Calculated properties

formula & space group & functional & G₀W₀ quasiparticle gap opening relative to HSE06 [eV] \\
\hline
Al$_2$CS & I$\bar{4}$2d & derived from G₀W₀@HSE06 & 0.66 \\